Computed values

crystal; space group; case; method; remark; result; measured
tetragonal Mn₃NiPt₁₂; P4/mmm; -; r2SCAN; -; "number of 3d electrons per manganese atom in filled states 5.5; centroid of the occupied Mn 3d PDOS (E_F = 0) -2.86 eV; number of 3d electrons per nickel atom in filled states 8.7; centroid of the occupied Ni 3d PDOS (E_F = 0) -1.92 eV; number of 5d electrons per platinum atom in filled states 9.0; centroid of the occupied Pt 5d PDOS (E_F = 0) -3.50 eV"; -
trigonal Hf₂Co₃Zn; P3̄m1; -; PBEsol; -; total magnetic moment per atom 0.14 μ_B/atom; -
CsDy2Cl7; Pnma; -; r²SCAN+rVV10; 4f moments left out; total magnetic moment per atom 0.00 μ_B/atom; -
rhombohedral ordered LiMg₀.₅Zn₀.₅H₃; R3; external pressure of 3 GPa; r2SCAN; -; "lowest optical phonon frequency at Γ (imaginary shown as negative) 158.0 1/cm; average high-frequency dielectric constant 4.409; zero-frequency electronic refractive index (directional average) 2.100; birefringence (n_e − n_o) 0.030"; -
orthorhombic strontium dibromide; Pnma; -; r2SCAN; -; E_form -2.42 eV/atom; SrBr2 (P4/n): formation enthalpy = -171 kcal/mol (298 K)
triclinic CrNbF₆; P1̄; at T = 300 K; r²SCAN+U; -; "phononic part of the thermal conductivity 2.7 W/m-K; κ_L (isotopically pure) 2.7 W/m-K; κ_lat (grain size 100 nm) 2.3 W/m-K; thermal diffusivity α (lattice only) 1.1 mm²/s; constant-volume heat capacity 2.42 MJ/(m³ K); anharmonic linewidth/frequency (heat-capacity-weighted, %) 5.6"; -
tetragonal SrMgAu₂Ga; I4̄m2; -; r2SCAN; -; "R at λ = 450 nm 58 %; R at λ = 550 nm 73 %; R at λ = 633 nm 79 %; R at λ = 650 nm 79 %"; -
BaMg2Au2; I4/mmm; -0.75% uniaxial strain along [001]; PET-OMAD-S (machine-learned potential); -; "E_strained − E_unstrained 0.227 meV/atom; σ (uniaxial, tension positive) -0.375 GPa"; -
trigonal GaSiTe₃; P3̄1m; -; r²SCAN+rVV10; -; "energy above hull (E_hull) 51 meV/atom; E_coh 3.26 eV/atom; ρ 5.47 g/cc; ΔE_f with SOC -0.182 eV/atom"; -
monoclinic Cs₂CdZn₂O₄; C2/m; -; r²SCAN shifted to the HSE06 gap; -; "long-wavelength index of refraction 1.95; electronic part of the relative permittivity (ε_el) 3.79; real part of the complex refractive index at 589 nm 2.01; Δn (long-wavelength limit) 0.067; optical anisotropy Δn (589 nm) 0.077; Abbe number 20"; -
cubic ordered In₀.₂₅Al₀.₇₅P; P4̄3m; -; r2SCAN; -; "isotropic average of the static dielectric tensor 10.2; average polar phonon energy 54 meV; mean phonon frequency 35 meV"; -
orthorhombic NdRu₂B₂; Fddd; -; r2SCAN; -; "imaginary part of the interband dielectric function at 3 eV 14; imaginary part of the interband dielectric function at 5 eV 9.4"; -